| Formula | Symmetry | Method | Result |
|---|---|---|---|
| Rb2LiSb | F-43m | r²SCAN | volume of the unit cell (16 atoms) 548.4 Å³ |
| BaTaO3 | Pm-3m, No. 221 | GGA-PBEsol | unit-cell volume (5 atoms) 67.45 Å³ |
| KLaS2 | R-3m, No. 166 | r²SCAN | volume of the unit cell (hexagonal axes) 350.1 Å³; number of formula units Z 3 |
| Ba3SrMg2As4 | Cm, No. 8 | r²SCAN | volume of the conventional unit cell 635.0 Å³; number of formula units Z 2 |
| Sb2O5 | P2_1/c, No. 14 | GGA-PBEsol | unit cell volume (14 atoms) 161.7 Å³ |
| VMnAlC | P-6m2, No. 187 | MACE-MPA-0 (machine-learned potential) | volume of the conventional unit cell 92.78 Å³; number of atoms in the cell 8 |
| ZrTa2O6 | P4_2/mnm, No. 136 | r²SCAN | conventional cell volume 218.3 Å³; number of formula units Z 2; volume per atom 12.13 Å³ |
| In2B3Sb5 | R3m, No. 160 | GGA-PBEsol | cell volume (hexagonal axes) 690.6 Å³; number of atoms in the cell 30; volume per atom 23.02 Å³ |
| Rb2PtC2 | P-3m1 | PET-OMat-S+D3(BJ) (machine-learned potential) | volume of the unit cell 130.0 Å³; number of formula units Z 1 |
| TiAs | P6_3/mmc, No. 194 | LAK | volume of the unit cell (Z = 4) 141.9 Å³ |
| NaNi6Ge4 | R-3m, No. 166 | r²SCAN | cell volume (hexagonal axes) 417.8 Å³; number of formula units Z 3 |
| ZnGeTe2 | P3m1 | r2SCAN+rVV10 | cell volume 112.2 Å³; number of formula units Z 1 |
| AuGeTeO6 | C2/c, No. 15 | r²SCAN | conventional cell volume (Z = 4) 442.1 Å³; volume per atom 12.28 Å³ |
| CdSiAsP | I2_12_12_1, No. 24 | BEEF-vdW | cell volume V (Z = 4) 375.0 Å³; volume per atom 23.44 Å³ |
| NaAuBr2 | R-3m, No. 166 | GGA-PBE | volume of the unit cell (hexagonal axes, Z = 3) 431.0 Å³ |
| ordered Mg2.5Cd0.5Bi2 | R3m, No. 160 | r²SCAN | unit cell volume (hexagonal axes, 60 atoms) 1741 Å³ |